Calculated properties

PET-OMat-S (machine-learned potential) predicts that Ni3PdGe2Si2 (Pm) has a unit cell volume (8 atoms) of 109.2 Å³ and a volume per atom of 13.65 Å³.
r²SCAN predicts that AcNi2 (P6/mmm) has a volume of the conventional unit cell (Z = 1) of 61.86 Å³.